Simulation summary

When MgCd2Nd (space group Fm-3m) is calculated with MACE-MPA-0 (machine-learned potential), the conventional cell volume (16 atoms) is 395.8 Å³.

When monoclinic KMoO3F (space group P21/m) is calculated with r²SCAN, the conventional cell volume (Z = 2) is 190.6 Å³.